Simulation summary

forsterite (Mg<sub>2</sub>SiO<sub>4</sub>) in Pnma, orthorhombic by evGW0 → calculated band-gap energy 8.75 eV [lab value: band gap = 8.4 eV (forsterite, single crystal)]